Simulation summary

| Formula | Space group | Theory | Remark | Result |
|---|---|---|---|---|
| MgRu2O6 | P42/mnm | r²SCAN+U | - | unit cell volume 191.7 Å³; number of formula units Z 2 |
| triclinic MgSc₈In₂₂TcS₄₈ | P1 | DFT (r2SCAN) | - | unit cell volume 1749 Å³; number of formula units Z 1; volume per atom 21.86 Å³ |
| orthorhombic Zr₃ZnS | Cmcm | DFT (r2SCAN) | - | unit cell volume 394.0 Å³; number of formula units Z 4 |
| NiCr7N8 | P4/mmm | DFT (r2SCAN) | - | unit cell volume 141.3 Å³; number of formula units Z 1 |
| Ca2FeIrO6 | P21/c | DFT (r2SCAN) | - | unit cell volume (Z = 2) 223.0 Å³ |
| rhombohedral La₅SeP₄ | R3̄m | DFT (r2SCAN) | - | unit cell volume (hexagonal axes) 841.9 Å³; number of atoms in the cell 30 |
| wurtzite ZnS | - | DFT (r2SCAN) | - | unit cell volume (4 atoms) 77.90 Å³ |
| tetragonal Sc₂Cu₂Sn | P4/mbm | TM | doubtful: the cell isn't fully relaxed | unit cell volume (10 atoms) 174.7 Å³ |
| tetragonal PtGaGe | P4/nmm | DFT (r2SCAN) | - | unit cell volume 106.9 Å³; number of formula units Z 2; volume per atom 17.81 Å³ |
| monoclinic MgAl₄ZrN₆ | Cm | PET-OMAD-S (machine-learned potential) | - | unit cell volume (Z = 2) 275.9 Å³; volume per atom 11.50 Å³ |
| rhombohedral MgSiH₆ | R3̄ | DFT (r2SCAN) | - | unit cell volume (hexagonal axes) 204.7 Å³; number of atoms in the cell 24; volume per atom 8.530 Å³ |
| BaPbS2 | R-3m | SevenNet-0 (machine-learned potential) | - | unit cell volume (hexagonal axes, 12 atoms) 364.1 Å³ |
| monoclinic LaAc₂BiO₄Te₂ | Cm | r²SCAN+rVV10 | - | unit cell volume 459.2 Å³; number of atoms in the cell 20; volume per atom 22.96 Å³ |
| LiNbO3-type NiPbO₃ | - | hybrid DFT (HSE06) | doubtful: the cells may be in different spin or electronic states, so their differences needn't come from the stated change | unit cell volume (hexagonal axes, Z = 6) 325.7 Å³ |
| tetragonal ZrS | P4/nmm | MACE-MPA-0 (machine-learned potential) | - | unit cell volume (Z = 2) 72.47 Å³ |
| tetragonal Cs₂TlGaO₄ | I4̄ | r²SCAN+rVV10 | - | unit cell volume 310.7 Å³; number of formula units Z 2 |